First-principles data

According to HSE06 + spin-orbit coupling, hole-type charge carriers in trigonal Ca3Cu2Zn2As4 [P-3m1, No. 164] has a thermoelectric power at 600 K and a carrier density of 1e+18 cm⁻³ of 446 μV/K, a thermoelectric power at 600 K and a carrier density of 1e+19 cm⁻³ of 268 μV/K and a thermoelectric power at 600 K and a carrier density of 1e+20 cm⁻³ of 112 μV/K.
At the HSE06 + spin-orbit coupling level, hole-type charge carriers in tetragonal AgCd2InSe4 [I-42m, No. 121] shows a thermoelectric power at 600 K and a carrier density of 1e+18 cm⁻³ of 601 μV/K, a thermoelectric power at 600 K and a carrier density of 1e+19 cm⁻³ of 405 μV/K, a thermoelectric power at 600 K and a carrier density of 1e+20 cm⁻³ of 223 μV/K and a thermoelectric power at 600 K and a carrier density of 1e+21 cm⁻³ of 94 μV/K.
According to r2SCAN + spin-orbit coupling, holes in SmF3 [Pnma] (remark: The holes are so heavy that they may hop rather than move in bands, which the calculation assumes) has a thermoelectric power at 600 K and a carrier density of 1e+18 cm⁻³ of 896 μV/K, a thermoelectric power at 600 K and a carrier density of 1e+19 cm⁻³ of 698 μV/K, a thermoelectric power at 600 K and a carrier density of 1e+20 cm⁻³ of 499 μV/K and a thermoelectric power at 600 K and a carrier density of 1e+21 cm⁻³ of 301 μV/K.
According to r2SCAN + spin-orbit coupling, hole-type charge carriers in orthorhombic PtSiS [Pca21, No. 29] has a thermoelectric power at 600 K and a carrier density of 1e+18 cm⁻³ of 679 μV/K, a thermoelectric power at 600 K and a carrier density of 1e+19 cm⁻³ of 482 μV/K, a thermoelectric power at 600 K and a carrier density of 1e+20 cm⁻³ of 290 μV/K and a thermoelectric power at 600 K and a carrier density of 1e+21 cm⁻³ of 124 μV/K.
According to HSE06 + spin-orbit coupling, hole-type charge carriers in monoclinic ZnAl4O7 [C2/c, No. 15] (remark: The holes are so heavy that they may hop rather than move in bands, which the calculation assumes) has a thermoelectric power at 600 K and a carrier density of 1e+18 cm⁻³ of 811 μV/K, a thermoelectric power at 600 K and a carrier density of 1e+19 cm⁻³ of 613 μV/K and a thermoelectric power at 600 K and a carrier density of 1e+20 cm⁻³ of 415 μV/K.
According to r2SCAN + spin-orbit coupling, n-type conduction in monoclinic La2BiO5 [P21/c, No. 14] (remark: The undoped crystal's own electrons and holes change the coefficient by 10 μV/K or more up to 10²⁰ per cm³ at 300 K, up to 10²⁰ at 600 K and up to 10²¹ at 900 K, and the second set's often at heavier doping and lower temperature too. Those values hang on the gap, and on giving electrons and holes the same relaxation time. r2SCAN usually makes a gap too narrow. HSE06 gives these bands a gap of 0.11 eV) has a thermoelectric power at 600 K and a carrier density of 1e+18 cm⁻³ of -5 μV/K, a thermoelectric power at 600 K and a carrier density of 1e+19 cm⁻³ of -9 μV/K, a thermoelectric power at 600 K and a carrier density of 1e+20 cm⁻³ of -47 μV/K and a thermoelectric power at 600 K and a carrier density of 1e+21 cm⁻³ of -72 μV/K.
At the HSE06 + spin-orbit coupling level, hole-type charge carriers in monoclinic LaBi3S6 [P21/m, No. 11] shows a thermoelectric power at 600 K and a carrier density of 1e+18 cm⁻³ of 681 μV/K, a thermoelectric power at 600 K and a carrier density of 1e+19 cm⁻³ of 482 μV/K, a thermoelectric power at 600 K and a carrier density of 1e+20 cm⁻³ of 286 μV/K and a thermoelectric power at 600 K and a carrier density of 1e+21 cm⁻³ of 94 μV/K.
According to r2SCAN + spin-orbit coupling, hole-type charge carriers in rhombohedral Cs2LiAl3F12 [R-3m, No. 166] (remark: The holes are so heavy that they may hop rather than move in bands, which the calculation assumes) has a thermoelectric power at 600 K and a carrier density of 1e+18 cm⁻³ of 892 μV/K, a thermoelectric power at 600 K and a carrier density of 1e+19 cm⁻³ of 694 μV/K, a thermoelectric power at 600 K and a carrier density of 1e+20 cm⁻³ of 496 μV/K and a thermoelectric power at 600 K and a carrier density of 1e+21 cm⁻³ of 298 μV/K.